Simulation summary

Compound  Functional  Result
monolayer MoTe$_2$ stacked on monolayer WTeS  r²SCAN+rVV10  interface binding energy 17.69 meV/Å²; interlayer distance d 3.602 Å; interface dipole energy -0.126 eV
monolayer MoS$_2$ stacked on monolayer PtTe$_2$  r²SCAN+rVV10  interface binding energy 16.0 meV/Å²; interlayer distance d 3.57 Å; interface dipole energy 0.0937 eV
Bi2Se3 on CdPSe3  r²SCAN+rVV10  interface binding energy 13.2 meV/Å²; interlayer distance d 3.48 Å
monolayer Bi$_2$Te$_2$S stacked on monolayer SnS$_2$  r²SCAN+rVV10  interface binding energy 13.05 meV/Å²; interlayer distance d 3.557 Å; interface dipole energy -0.073 eV
WSeS on MoSe2  r²SCAN+rVV10  interface binding energy 17.45 meV/Å²; interlayer distance d 3.47 Å; interface dipole energy 0.031 eV